AsCuO₆Zn₂ (space group C2/c, #15)
functional: DFT-r2SCAN
quadrupole coupling size (Zn): 9.78 MHz
highest NQR line (Zn): 2.83 MHz
field gradient Vzz (As): 6.13 ×10²¹ V/m²
field gradient's asymmetry (As): 0.07
quadrupole coupling size (As): 46.1 MHz
highest NQR line (As): 23.1 MHz

Cr₄V₅ (space group I4/mmm, #139)
functional: SevenNet-0 (machine-learned potential)
lowest optical phonon at the zone centre (negative if imaginary): 91.05 cm⁻¹

O₈SrV₂Zr (space group C2/m, #12), mobile electrons
functional: r2SCAN+SOC
Seebeck coefficient at 900 K (doping 1e+18 per cm³): -681 μV/K
Seebeck coefficient at 900 K (doping 1e+19 per cm³): -483 μV/K
Seebeck coefficient at 900 K (doping 1e+20 per cm³): -286 μV/K
Seebeck coefficient at 900 K (doping 1e+21 per cm³): -106 μV/K

Rh₂Sc₃Y₂ (space group C2/m, #12)
functional: DFT-r2SCAN
elastic constant (C44): 37.7 GPa
elastic constant (C55): 26.1 GPa
elastic constant (C66): 35.0 GPa
elastic constant (C15): 2.4 GPa
elastic constant (C25): 2.5 GPa
elastic constant (C35): -1.5 GPa

cubic scandium fluoride, point defect Ti_Sc
functional: r2SCAN with HSE06 band edges
zero phonon line (hole capture at charge 0): 5.61 eV
relaxation energy (hole capture at charge 0): 1.64 eV
mean phonon energy (hole capture at charge 0): 77 meV
lower bound on the Huang Rhys factor (hole capture at charge 0): 21.3
classical barrier to nonradiative capture (hole capture at charge 0): 2.42 eV
emission peak if radiative (hole capture at charge 0): 3.98 eV

HoNi4P2 (space group P42/mnm)
functional: DFT-r2SCAN
colour CIELAB (L*): 75
colour CIELAB (a*): 2
colour CIELAB (b*): 8
colour CIELAB (C*): 9

Au2Al2SeS3 (space group C2)
functional: DFT-PBEsol
lowest optical phonon at the zone centre (negative if imaginary): 32.23 cm⁻¹

Ir₃La₂NiSb₄ (space group P-4m2, #115)
functional: DFT-r2SCAN
states at Fermi level with spin-orbit coupling: 0.67 per eV per atom